- amorphous Zr33.33O66.67 (at.%), substitutional selenium on the zirconium site: HSE06 hybrid DFT (remark: this method failed its lab check; a learned potential made the glass) σ of ε(+2/+1) − E_VBM over sites 0.38 eV, σ of ε(+1/0) − E_VBM over sites 0.19 eV, σ of ε(0/-1) − E_VBM over sites 0.13 eV, σ of ε(+2/0) − E_VBM over sites 0.26 eV
- amorphous Hf33.33O66.67 (at.%), interstitial platinum atom: HSE06 hybrid DFT (remark: this method failed its lab check; a learned potential made the glass) σ of ε(+4/+3) − E_VBM over sites 0.54 eV, σ of ε(+3/+2) − E_VBM over sites 0.13 eV, σ of ε(+2/+1) − E_VBM over sites 0.31 eV, σ of ε(+1/0) − E_VBM over sites 0.27 eV, σ of ε(0/-1) − E_VBM over sites 0.23 eV, σ of ε(+4/+2) − E_VBM over sites 0.29 eV
- amorphous TiO2, interstitial Au: HSE06 hybrid DFT (remark: this method failed its lab check; a learned potential made the glass; the carrier often lies away from the defect) σ of ε(+1/0) − E_VBM over sites 0.09 eV, σ of ε(0/-1) − E_VBM over sites 0.22 eV, σ of ε(+1/-1) − E_VBM over sites 0.08 eV
- amorphous Zr18.18Al18.18O63.64 (at.%), substitutional cerium on the zirconium site: HSE06 hybrid DFT (remark: this method failed its lab check; a learned potential made the glass) σ of ε(0/-1) − E_VBM over sites 0.29 eV
- amorphous Si36.36N18.18O45.45 (at.%), substitutional cobalt on the silicon site: HSE06 hybrid DFT (remark: this method failed its lab check in oxides; a learned potential made the glass; HSE06 spreads holes too much in silica; the carrier often lies away from the defect) σ of ε(+1/0) − E_VBM over sites 0.25 eV